First-principles data

At the r2SCAN level, CaLaCuGaO$_{5}$ (Cm) shows a mean local plus induced spin moment per Cu atom of 0.64 μB.

At the r2SCAN level, the bismuth copper oxide Bi$_{3}$CuO$_{6}$ (P2$_{1}$) shows a mean local plus induced spin moment per Cu atom of 0.42 μB.

According to r2SCAN+rVV10, Gd$_{4}$Se$_{3}$S$_{4}$ (C2/m) has a mean local plus induced spin moment per Gd atom of 7 μB.

At the r2SCAN level, orthorhombic TbCrO$_{3}$ shows a mean local plus induced spin moment per Cr atom of 2.93 μB.

At the r2SCAN level, the Cr-Al compound CrAl$_{5}$ (R$\bar{3}$c) shows a mean local plus induced spin moment per Cr atom of 1.42 μB.

At the r2SCAN+U level, KCuCl$_{2}$F (I4/mcm) shows a mean local plus induced spin moment per Cu atom of 1 μB.

According to r2SCAN+U+rVV10, the francium nickel chloride FrNiCl$_{3}$ (P6$_{3}$/mmc) has a mean local plus induced spin moment per Ni atom of 2 μB.

According to r2SCAN+U+rVV10, HgVSbCl$_{6}$ (P312) has a mean local plus induced spin moment per V atom of 2 μB.

According to r2SCAN, the calcium copper oxide CaCu$_{2}$O$_{3}$ (Cmmm) has a mean local plus induced spin moment per Cu atom of 0.64 μB.

According to r2SCAN, the copper chromium selenide CuCrSe$_{2}$ (R3m) has a mean local plus induced spin moment per Cr atom of 3 μB.

According to r2SCAN, the Ti-Ni-In compound Ti$_{3}$Ni$_{2}$In$_{3}$ (P$\bar{6}$2m) has a mean local plus induced spin moment per Ti atom of 0.41 μB.

According to r2SCAN+U, CuMgSi$_{2}$O$_{6}$ (C2/c) has a mean local plus induced spin moment per Cu atom of 1 μB.

At the r2SCAN+U+rVV10 level, the thallium copper cobalt chloride TlCuCoCl$_{4}$ (I$\bar{4}$) shows a mean local plus induced spin moment per Co atom of 3 μB.

At the r2SCAN level, the silver mercury bromide AgHgBr$_{4}$ (C2/m) shows a mean local plus induced spin moment per Ag atom of 0.75 μB.

According to r2SCAN+U+rVV10, NH$_{4}$MnPO$_{4}$·H$_{2}$O (Pmn2$_{1}$) has a mean local plus induced spin moment per Mn atom of 5 μB.

At the r2SCAN+U level, NiGaAtO$_{6}$ (P$\bar{3}$1c) shows a mean local plus induced spin moment per Ni atom of 2 μB.

According to r2SCAN, the rubidium manganese selenide Rb$_{2}$MnSe$_{2}$ (Ibam) has a mean local plus induced spin moment per Mn atom of 4.87 μB.

At the r2SCAN+U level, MgFeGeO$_{4}$ (Imma) shows a mean local plus induced spin moment per Fe atom of 4 μB.

According to r2SCAN+U, SrLaMnFeO$_{6}$ (Cm) has a mean local plus induced spin moment per Mn atom of 3 μB and a mean local plus induced spin moment per Fe atom of 5 μB.

At the r2SCAN level, BaAg2AlF8 (P-1) shows a mean local plus induced spin moment per Ag atom of 0.50 μB.

At the r2SCAN+U level, the lithium cadmium chromium fluoride LiCd$_{2}$CrF$_{8}$ (Cmmm) shows a mean local plus induced spin moment per Cr atom of 3 μB.

At the r2SCAN level, the copper iron selenide CuFeSe$_{2}$ (P$\bar{4}$2m) shows a mean local plus induced spin moment per Fe atom of 4.14 μB.

At the r2SCAN+U level, the strontium manganese zirconium oxide Sr$_{2}$MnZrO$_{6}$ (Fm$\bar{3}$m) shows a mean local plus induced spin moment per Mn atom of 3 μB.

At the r2SCAN+U level, SrNiF4 (P21/c) shows a mean local plus induced spin moment per Ni atom of 2 μB.

According to r2SCAN, the Ti-V-Ir compound Ti$_{5}$VIr$_{2}$ (P$\bar{4}$m2) has a mean local plus induced spin moment per V atom of 0.63 μB.